At the HSE06 level, Cd3S2Te (Cc) shows an energy relative to the Imm2 order of -1.504 meV/atom.